Calculated properties

r2SCAN+rVV10 run on AgSbSe (Pnma, orthorhombic) finished: shear modulus of elasticity = 8 GPa, modulus of elasticity = 24 GPa
DFT (r2SCAN) run on Ba-Mg-Ni-Ga compound BaMg₂NiGa (P4/mmm, tetragonal) finished: shear modulus of elasticity = 33.3 GPa, modulus of elasticity = 80.9 GPa, Poisson ratio (ν) = 0.22, D_calc = 4.43 g/cm^3, K = 47.1 GPa, universal anisotropy index A^U = 1.2
DFT (r2SCAN) run on lanthanum nickel rhodium antimonide (La₂NiRh₄Sb₃) (P4̄m2, tetragonal) finished: shear modulus of elasticity = 36.1 GPa, modulus of elasticity = 98.9 GPa, Poisson ratio (ν) = 0.37, D_calc = 8.97 g/cm^3, K = 125 GPa, universal anisotropy index A^U = 0.48
DFT (r2SCAN) run on CaI₂ (calcium iodide) (Pbcn, orthorhombic) finished: shear modulus of elasticity = 9 GPa, modulus of elasticity = 24 GPa
r2SCAN+U run on barium strontium manganese oxide (Ba₄SrMn₂O₉) (P321, trigonal) finished: shear modulus of elasticity = 47.5 GPa, modulus of elasticity = 122 GPa, Poisson ratio (ν) = 0.28, D_calc = 5.93 g/cm^3, K = 92.8 GPa, universal anisotropy index A^U = 0.40
DFT (r2SCAN) run on Ba-Sc-Mg-Pt compound BaScMgPt₂ (I4̄m2, tetragonal) finished: shear modulus of elasticity = 26.6 GPa, modulus of elasticity = 71.1 GPa, Poisson ratio (ν) = 0.34, D_calc = 8.44 g/cm^3, K = 72.9 GPa, universal anisotropy index A^U = 0.25
r2SCAN+rVV10 run on cesium indium gallium telluride (Cs₂InGaTe₄) (C2/c, monoclinic) finished: shear modulus of elasticity = 7 GPa, modulus of elasticity = 20 GPa
DFT (r2SCAN) run on Hf2Zr2Os2PdPtSb4 (R3m) finished: shear modulus of elasticity = 69 GPa, modulus of elasticity = 179 GPa
DFT (r2SCAN) run on silver neptunium oxide (AgNpO₄) (P2₁/c, monoclinic) finished: shear modulus of elasticity = 17 GPa, modulus of elasticity = 48 GPa
r2SCAN+rVV10 run on CdMg₂S₂Se (Cmc2₁, orthorhombic) finished: shear modulus of elasticity = 17.8 GPa, modulus of elasticity = 48.3 GPa, Poisson ratio (ν) = 0.36, D_calc = 3.45 g/cm^3, K = 58.0 GPa, universal anisotropy index A^U = 0.12
DFT (r2SCAN) run on HfRhAs (Pnma) finished: shear modulus of elasticity = 85.5 GPa, modulus of elasticity = 224 GPa, Poisson ratio (ν) = 0.31, D_calc = 12.2 g/cm^3, K = 195 GPa, universal anisotropy index A^U = 0.16
r2SCAN+rVV10 run on C₂₀H₁₄N₂ (P1̄, triclinic) finished: shear modulus of elasticity = 5.7 GPa, modulus of elasticity = 15.0 GPa, Poisson ratio (ν) = 0.31, D_calc = 1.33 g/cm^3, K = 10.9 GPa, universal anisotropy index A^U = 12
DFT (r2SCAN) run on YPdPt2 (P4/mmm) finished: shear modulus of elasticity = 66.4 GPa, modulus of elasticity = 176 GPa, Poisson ratio (ν) = 0.33, D_calc = 14.1 g/cm^3, K = 169 GPa, universal anisotropy index A^U = 0.56
DFT (r2SCAN) run on calcium rhodium zinc boride (CaRh₂Zn₂B) (P4/mmm, tetragonal) finished: shear modulus of elasticity = 69.0 GPa, modulus of elasticity = 175 GPa, Poisson ratio (ν) = 0.27, D_calc = 6.81 g/cm^3, K = 121 GPa, universal anisotropy index A^U = 0.83
DFT (r2SCAN) run on cerium yttrium protactinium oxide (CeYPaO₆) (P3m1, trigonal) finished: shear modulus of elasticity = 87 GPa, modulus of elasticity = 228 GPa
DFT (r2SCAN) run on strontium calcium manganese oxide (SrCaMnO₄) (I4mm, tetragonal) finished: shear modulus of elasticity = 89 GPa, modulus of elasticity = 223 GPa
DFT (r2SCAN) run on La-Zn-Ga compound La₈ZnGa₂ (C2/m, monoclinic) finished: shear modulus of elasticity = 9.9 GPa, modulus of elasticity = 27.1 GPa, Poisson ratio (ν) = 0.37, D_calc = 6.45 g/cm^3, K = 33.2 GPa, universal anisotropy index A^U = 9.5
DFT-PBEsol run on CaCo₇Hf₅Sb₈TaTi (R3m, rhombohedral) finished: shear modulus of elasticity = 72 GPa, modulus of elasticity = 181 GPa
DFT (r2SCAN) run on BO₂₀P₅Sr₆ (I4̄c2, tetragonal) finished: shear modulus of elasticity = 36.1 GPa, modulus of elasticity = 93.1 GPa, Poisson ratio (ν) = 0.29, D_calc = 3.69 g/cm^3, K = 73.8 GPa, universal anisotropy index A^U = 0.10 [measured: density = 3.691 g/cm³ (tetragonal, powder, X-ray density)]
r2SCAN+U run on gallium titanium fluoride (GaTiF₆) (P1̄, triclinic) finished: shear modulus of elasticity = 33.3 GPa, modulus of elasticity = 72.4 GPa, Poisson ratio (ν) = 0.09, D_calc = 3.84 g/cm^3, K = 22.4 GPa, universal anisotropy index A^U = 5.1
DFT (r2SCAN) run on Tb-Fe-Sn compound TbFe₆Sn₆ (Cmcm, orthorhombic) finished: shear modulus of elasticity = 66 GPa, modulus of elasticity = 163 GPa
r2SCAN+rVV10 run on C₁₀H₁₈N₂O₇Zn (P1̄, triclinic) finished: shear modulus of elasticity = 8.9 GPa, modulus of elasticity = 23.9 GPa, Poisson ratio (ν) = 0.34, D_calc = 1.73 g/cm^3, K = 19.2 GPa, universal anisotropy index A^U = 7.5
r2SCAN+U run on perovskite ErO₃V finished: shear modulus of elasticity = 91 GPa
DFT (r2SCAN) run on Mg-Ag compound Mg₅Ag₃ (I4/mmm, tetragonal) finished: shear modulus of elasticity = 29.9 GPa, modulus of elasticity = 76.9 GPa, Poisson ratio (ν) = 0.29, D_calc = 4.90 g/cm^3, K = 59.7 GPa, universal anisotropy index A^U = 3.6